First-principles data

Compound & Space group & Method & Remark & Result & lab value \\
\hline
SiH$_2$Se & Pnna, no. 52 & r2SCAN+rVV10 & - & energy above hull (E$_{hull}$) 7 meV/atom; cohesive energy per atom 3.24 eV/atom; crystallographic density D$_x$ 2.51 g/cc & - \\
CaAgHgCl$_5$ & C2/c, no. 15 & r2SCAN+rVV10 & - & energy above hull (E$_{hull}$) 89 meV/atom; cohesive energy per atom 3.03 eV/atom; crystallographic density D$_x$ 3.74 g/cc; E$_{form}$ (SOC) -1.445 eV/atom & - \\
Y3CuGeSe7 & P63 & DFT (r2SCAN) & - & energy above hull (E$_{hull}$) 9 meV/atom; cohesive energy per atom 4.63 eV/atom; crystallographic density D$_x$ 5.63 g/cc & density 5.773 g/cm³ (hexagonal, calculated from X-ray cell) \\
NaTlIn$_2$I$_4$ & P2/m, no. 10 & r2SCAN+rVV10 & - & energy above hull (E$_{hull}$) 51 meV/atom; cohesive energy per atom 2.58 eV/atom; crystallographic density D$_x$ 5.08 g/cc; E$_{form}$ (SOC) -0.727 eV/atom & - \\
BaCu$_2$MnBr$_8$ & C2/m, no. 12 & r2SCAN+U+rVV10 & - & energy above hull (E$_{hull}$) 104 meV/atom; crystallographic density D$_x$ 4.45 g/cc & - \\
RbCaBr$_2$Cl & P4/mbm, no. 127 & r2SCAN+rVV10 & - & energy above hull (E$_{hull}$) 23 meV/atom; cohesive energy per atom 3.80 eV/atom; crystallographic density D$_x$ 3.20 g/cc & - \\
Rb2RuCl6 & Fm-3m & r2SCAN+rVV10 & - & energy above hull (E$_{hull}$) 0.0 meV/atom; cohesive energy per atom 3.38 eV/atom; crystallographic density D$_x$ 3.41 g/cc & - \\
Ba$_3$Si$_4$As$_6$ & P2$_1$/m, no. 11 & r2SCAN+rVV10 & - & energy above hull (E$_{hull}$) 0.0 meV/atom; cohesive energy per atom 4.17 eV/atom; crystallographic density D$_x$ 4.77 g/cc & - \\
Cs3Bi2PuS6 & C2/m & r2SCAN+rVV10 & - & energy above hull (E$_{hull}$) 0.0 meV/atom; cohesive energy per atom 3.75 eV/atom; crystallographic density D$_x$ 5.74 g/cc; E$_{form}$ (SOC) -1.212 eV/atom & - \\
AlI$_3$Cl$_4$ & Pmn2$_1$, no. 31 & r2SCAN+rVV10 & - & energy above hull (E$_{hull}$) 59 meV/atom; cohesive energy per atom 2.61 eV/atom; crystallographic density D$_x$ 3.26 g/cc; E$_{form}$ (SOC) -0.942 eV/atom & - \\
vacancy-ordered double perovskite Cs$_2$PtI$_6$ & - & r2SCAN+rVV10 & - & energy above hull (E$_{hull}$) 0.0 meV/atom; cohesive energy per atom 2.79 eV/atom; crystallographic density D$_x$ 5.58 g/cc; E$_{form}$ (SOC) -0.956 eV/atom & - \\
C$_8$H$_9$BrOS & P-1, no. 2 & r2SCAN+rVV10 & - & energy above hull (E$_{hull}$) 235 meV/atom; cohesive energy per atom 4.57 eV/atom; crystallographic density D$_x$ 1.92 g/cc & - \\
TmPtSb & F-43m & DFT (r2SCAN) & 4f levels left out & energy above hull (E$_{hull}$) 0.0 meV/atom; crystallographic density D$_x$ 11.69 g/cc; E$_{form}$ (SOC) -1.360 eV/atom & - \\
AlRhCl$_6$ & C2, no. 5 & r2SCAN+rVV10 & - & energy above hull (E$_{hull}$) 0.0 meV/atom; cohesive energy per atom 3.58 eV/atom; crystallographic density D$_x$ 3.24 g/cc & - \\
thiospinel CuFeCr$_4$S$_8$ & - & DFT (r2SCAN) & - & energy above hull (E$_{hull}$) 0.0 meV/atom; cohesive energy per atom 4.24 eV/atom; crystallographic density D$_x$ 3.99 g/cc & - \\
RbCd$_4$AsP$_2$ & R-3m, no. 166 & r2SCAN+rVV10 & - & energy above hull (E$_{hull}$) 0.0 meV/atom; cohesive energy per atom 2.34 eV/atom; crystallographic density D$_x$ 5.47 g/cc & - \\